DFT results

| Compound | Symmetry | Case | Theory | Result |
|---|---|---|---|---|
| UO2(IO3)2 | P21/c | (011) surface, ending in I over O | r2SCAN | surface formation energy 0.33 J/m² |
| ZrCaSi₂O₇ | C2, no. 5 | Ca(Zr) | r2SCAN with HSE06 band edges | unpaired-spin count for q = -1 1; unpaired-spin count for q = -2 0.00 |